First-principles data

formula; theory; electronic permittivity with the gap widened to HSE06's; static permittivity with the gap widened to HSE06's
α-BeO; PBEsol, with the gap widened to HSE06's; 2.9; 6.9